First-principles data

At the r2SCAN meta-GGA level, HfAlN2 [P4/mmm] shows a total magnetic moment per atom of 0.00 Bohr magnetons per atom. According to r2SCAN + spin-orbit coupling, positive charge carriers (holes) in Cu3Ag3P2S8 [P1] has a maximum S²σ/τ at 300 K for abs(S) ≥ 100 μV/K of 5.0 ×10¹⁰ W/(m K² s). According to r2SCAN+rVV10, the ZnDyCsSe3 (010) surface [Cmcm] (terminated by Cs over 2 Se) has an outward displacement of the outermost Cs atoms relative to the slab centre of -0.41 Å. At the r2SCAN meta-GGA level, AuLa3Si3 [Imm2] shows an incompressibility of 76 GPa. According to r2SCAN with HSE06 band edges, an Al atom occupying a Mg lattice site in ZnMg2P2 [P3m1] (1a site at x = 0, y = 0, z = 0, growth conditions giving the lowest defect formation energy) has a charge-state +1 formation energy (E_F at the VB maximum) of -0.66 eV, a charge-state 0 formation energy (E_F at the VB maximum) of 0.99 eV and a charge-state -1 formation energy (E_F at the VB maximum) of 3.10 eV. According to r2SCAN meta-GGA, Ho3Tl5 [Cmcm] has a mean net atomic charge of Ho from Bader analysis of 1.48 e and a mean net atomic charge of Tl from Bader analysis of -0.89 e. According to r2SCAN meta-GGA, NaP4N7 [Pmn21] has an E(VB) − E(VB−1) of 0.00 eV. At the HSE06 with spin-orbit coupling level, Bi3SbS6 [P21/m] shows a calculated E_gap of 1.20 eV.